First-principles data

Within PET-OMAD-S (machine-learned potential), PtLa₄Se₃ (Cmmm) is found to have a bulk elastic modulus of 70 GPa.
Within DFT (PBEsol), Pb3MoO6 (R-3) is found to have a bulk elastic modulus of 89 GPa.
Within r2SCAN meta-GGA, MnO₂ (P-31m) is found to have a bulk elastic modulus of 250 GPa. Measurements on MnO2 (pyrolusite, P42/mnm) find a bulk modulus of 260 GPa (isothermal).
In₄Ag₂Sc (P4/mmm) was studied in PET-MAD-S 1.6 (machine-learned potential), where its bulk elastic modulus equals 61 GPa.
Within PET-OMAD-S (machine-learned potential), HfHgCu₂S₃Se (Cm) is found to have a bulk elastic modulus of 73 GPa.
Within r2SCAN meta-GGA, WMn₂Se₄ (P1) is found to have a bulk elastic modulus of 34 GPa.
Within r2SCAN meta-GGA, SnZn₂GeAs₄ (I-4) is found to have a bulk elastic modulus of 66 GPa.
Within r2SCAN meta-GGA, Fe₂Zr₃Si₄ (C2/m) is found to have a bulk elastic modulus of 146 GPa.
Within HSE06 hybrid DFT, NiPt₂Cr (P4/mmm) is found to have a bulk elastic modulus of 194 GPa.
Li2CoMn3O8 (R-3m) was studied in r²SCAN+U, where its bulk elastic modulus equals 124 GPa.
Within MACE-MPA-0 (machine-learned potential), ScSbO4 (Cmmm) is found to have a bulk elastic modulus of 161 GPa.
Within r2SCAN meta-GGA, PtFe₂V (P4/mmm) is found to have a bulk elastic modulus of 182 GPa.
Al₄NbSc (F-43m) was studied in r2SCAN meta-GGA, where its bulk elastic modulus equals 122 GPa.
Within r2SCAN meta-GGA, Ga₂Pr (P6/mmm) is found to have a bulk elastic modulus of 76 GPa.
Within PET-OMat-S (machine-learned potential), Zr3Rh (Pm-3n) (on the lattice of Nb3Rh) is found to have a bulk elastic modulus of 222 GPa.
LaPbNaTe₃ (Imm2) was studied in r²SCAN+rVV10, where its bulk elastic modulus equals 36 GPa.